{"compound": "(H3O)CdCl3 (001) surface", "space_group": "Pnma", "system": "terminated by H2Cl over O, from the bulk band edges", "method": "HSE06", "valence band maximum below the vacuum level [eV]": 8.1}
{"compound": "β-SbO2", "space_group": "C2/c", "system": "(111) surface, ending in O over O, O and SbO, from the bulk band edges", "method": "r2SCAN", "valence band maximum below the vacuum level [eV]": 7.3}
{"compound": "YVO4 (101) surface", "space_group": "I41/amd", "system": "terminated by Y over 2 O, from the bulk band edges", "method": "HSE06", "valence band maximum below the vacuum level [eV]": 6.7}